First-principles data

formula, space group, system, method, remark, result
CaAg2S2 (calcium silver sulfide), "P-3m1, No. 164", under 5 GPa, HSE03, -, calculated band gap 1.77 eV
2D heterostructure PtTeSe/SnSe2, -, -, r2SCAN+rVV10, -, binding energy 14.02 meV/Å²; spacing 3.387 Å; interface dipole 0.088 eV
glassy (HfO2)0.42(SiO2)0.31(ZrO2)0.27, -, -, r2SCAN+rVV10, a learned potential made the glass, density 6.143 g/cm³; Young's modulus 117.197 GPa; mean coordination of the cations 5.615; mean bond length 2.006 Å; formation energy -3.441 eV/atom
SrCd2H6 (strontium cadmium hydride), "C2/m, No. 12", -, HSE06, -, calculated smallest direct gap 2.886 eV
intermetallic RuNiCu2 (11-20) surface, "R3m, No. 160", t_film = 3.9 Å, r²SCAN, -, calculated band gap 0.00 eV
LaYO3, P21/m, -, r²SCAN, -, isochoric specific heat at 298 K 0.374 J/(g K)
Zr4ZnSb, P4/mcc, -, r²SCAN, -, plasma frequency 2.98 eV; rms Fermi velocity 2.96 ×10⁵ m/s; resistivity times mean free path 17.7 ×10⁻¹⁶ Ω m²; lowest plasma frequency 2.86 eV; highest plasma frequency 3.21 eV; resistivity times mean free path along best axis 17.2 ×10⁻¹⁶ Ω m²
Ni2Zn2Ge (nickel zinc germanide), "P-3m1, No. 164", -, HSEsol, -, lowest optical phonon at the zone centre (negative if imaginary) 130.8 cm⁻¹
CaCu2Al, Pna21, (310) surface, PBEsol, -, surface energy 1.22 J/m²
Ca2PdH6 (calcium palladium hydride), "I4/mmm, No. 139", -, r²SCAN, -, absorption of a small sphere in water (400 to 700 nm) 43 μm²/μm³; absorption of a small sphere in water (700 to 1350 nm) 3.8 μm²/μm³
SrI2·H2O, "Pnma, No. 62", -, HSE06, -, calculated band gap 4.77 eV
digallium pentatelluride (Ga2Te5), "I4/m, No. 87", -, r²SCAN, -, shear modulus (Hill average) 17.89 GPa; Young's modulus (Hill average) 40.75 GPa; elastic constant C11 41.59 GPa; elastic constant C12 -3.33 GPa; elastic constant C13 9.44 GPa; elastic constant C33 65.17 GPa